Calculated properties

Al5Co4Mn (space group P4/mmm) / r²SCAN (remark: doubtful) / cell length a: 2.850 angstrom / lattice parameter c: 14.44 angstrom / ρ: 6.026 g/cm³ / mean nearest-neighbour (NN) spacing: 2.461 angstrom / minimum distance between any two atoms: 2.435 angstrom
Zn4SSe2Te (space group I-42m), -1% uniaxial strain along [001] / PET-OMAD-S (machine-learned potential) / cell volume per atom: 22.7 Å^3/atom
ordered PtHg0.25Zn0.75 (space group Pmmm), (011) face / r²SCAN / surface energy γ: 1.25 J/m2
HfMoTi2 (space group P4/mmm) / r²SCAN / bare Drude plasma energy: 4.92 eV / lowest principal unscreened plasma frequency: 3.97 eV / position of the lowest plasmon resonance: 14.12 eV / plasmonic quality factor −ε1/ε2 at 633 nm: 0.09 / solar-weighted absorptance of an optically thick sample: 39 % / luminous transmittance T_lum for a 10 nm thin film: 20 %
Ni3Se2 (10-11) deposited on InGaP2 (100) [zincblende (110)] / r²SCAN+rVV10 (remark: this method failed a lab check: work of separation) / work of separation W_sep: 0.81 J/m2
B2InMoO6 (space group R-3) / r²SCAN+U / ρ: 5.28 g/cm³ / formation energy ΔEcp relative to the most competing phases: 1 meV/atom
Fm-3m Cu(111) on Fm-3m Li3Sb(111) / r²SCAN+rVV10 with HSE06 band edges (remark: this method failed a lab check: a barrier's change between two metals on one substrate) / φBn: 0.413 eV / φBp: 0.615 eV
Al2CoMn2Ni2Pt (space group P-4m2) / r²SCAN / worst-axis resistivity scaling figure of merit ρ0 × λ: 14.8 ×10⁻¹⁶ Ω m² / spin polarization of the current: 73 %
Cl6MgNaTl (space group P-31c) / r²SCAN+rVV10 / E_form: -1.64 eV/atom
Ga2OSr6 (space group Fm-3m) / MACE-MPA-0 (machine-learned potential) / isotropic shear modulus μ (Hill approximation): 15.08 GPa / E_VRH: 36.93 GPa / second-order elastic constant C11: 35.54 GPa / second-order elastic constant C12: 15.73 GPa / second-order elastic constant C44: 19.99 GPa / ν_VRH: 0.224
Cu1.5In0.5O (space group Pn-3m), random alloy / r²SCAN (remark: The cell didn't keep the structure that is given, since its atoms moved up to 1.4 Å from their sites, so its values are those of a distorted form) / mean bond length dav(Cu–O): 1.86 angstrom / mean bond length dav(In–O): 2.48 angstrom
Cl3PTl (space group P-1) / r²SCAN + spin-orbit coupling / band gap Eg including spin-orbit coupling (r2SCAN): 1.47 eV